First-principles data

Task: estimate the r2SCAN meta-GGA result for La2Rh4Sb3 in Cmce.
Answer: EFG V_zz (La) 6.80 ×10²¹ V/m², (V_xx − V_yy)/V_zz at the La site 0.90, absolute value of eQV_zz/h at the lanthanum nucleus 33.9 MHz and highest La NQR frequency 6.64 MHz

Task: estimate the r2SCAN with spin–orbit coupling result for conduction electrons in BaAuAs in P6_3/mmc (remark: The undoped crystal's own electrons and holes change the coefficient by 10 μV/K or more up to 10²⁰ per cm³ at 300 K, up to 10²⁰ at 600 K and up to 10²⁰ at 900 K, and the second set's often at heavier doping and lower temperature too. Those values, of which some even have their sign reversed, hang on the overlap, and on giving electrons and holes the same relaxation time. r2SCAN can close a real gap).
Answer: thermopower S with 1e+18 carriers/cm³ at 300 K 14 μV/K, thermopower S with 1e+19 carriers/cm³ at 300 K 11 μV/K, thermopower S with 1e+20 carriers/cm³ at 300 K -45 μV/K and thermopower S with 1e+21 carriers/cm³ at 300 K -23 μV/K

Q: What does HSE06 hybrid DFT give for La6Bi5Sb in C2/m?
A: The calculated E_g is 0.00 eV.

Task: estimate the r2SCAN shifted to the HSE06 gap result for Na4CaP2 in R-3m.
Answer: refractive index for 589 nm light polarised normal to the c axis 3.12 and n (E ∥ c, λ = 589 nm) 3.19

Task: estimate the r2SCAN meta-GGA result for Sr2EuBiO6 in R-3.
Answer: μ_0M_s 0.46 T

Task: estimate the r2SCAN meta-GGA result for Ba3Cu2Ag4 in C2/m.
Answer: g(E_F) 0.37 per eV per atom

Q: What does r2SCAN meta-GGA give for the 119Sn Mössbauer spectrum of ZrCo4Sn6 in I-42m?
A: The mean IS (vs. CaSnO3 or SnO2) is 1.82 mm/s.

Q: What does r2SCAN meta-GGA give for GdNb3O6 in P6_322?
A: The density is 6.80 g/cm³, the signed distance to the hull of all other phases (positive above) is -26 meV per atom and the atomization energy per atom is 7.00 eV per atom.